When V2Ti4Sr5KN12 (space group P4mm) is calculated with GGA-PBEsol, the volume is 14.0 Å³ per atom.